compound  symmetry  system  method  result
ordered Ga₀.₅Al₀.₅N  No. 156  -  HSE06  magnetic moment per atom 0.00 μ_B/atom
KNa₂CuO₂  No. 58  temperature: 300  Boltzmann equation in PET-MAD, on a structure that the potential relaxed and DFT didn't  wave-like tunneling fraction of κL at 300 K from the Boltzmann transport equation with a machine learning potential 15 %; MLIP-BTE ratio of four-phonon to total scattering for heat-conducting modes at T = 300 K 13 %; phonon MFP at 50% of cumulative κL at 300 K from the Boltzmann transport equation with an MLIP 5.3 nm